Calculated properties

r²SCAN gives Al4N2PSb [Amm2] a unit cell volume of 258.0 Å³ and a number of formula units Z of 2. HSE06 gives orthorhombic TaNd$_{3}$O$_{7}$ [Cmcm] a unit cell volume of 631.0 Å³ and a number of formula units Z of 4. EAM (force field) gives B2 PdMg a unit cell volume of 35.90 Å³, a number of atoms in the cell of 2 and a volume per atom of 17.95 Å³. PBE predicts that IrPdCuSn [F-43m] has a unit cell volume of 249.0 Å³ and a number of atoms in the cell of 16. BLYP gives cubic BaF2 [Fm-3m] a unit cell volume of 255.0 Å³, a number of formula units Z of 4 and a volume per atom of 21.25 Å³. r²SCAN predicts that Y5AsSe4 [Immm] has a unit cell volume of 480.8 Å³ and a number of atoms in the cell of 20. r²SCAN+rVV10 gives Cd2OF2 [Ibca] a unit cell volume of 1180 Å³ and a number of formula units Z of 16. vdW-DF-cx gives tetragonal GaLaGe [I4$_{1}$md] a unit cell volume of 277.0 Å³ and a number of atoms in the cell of 12.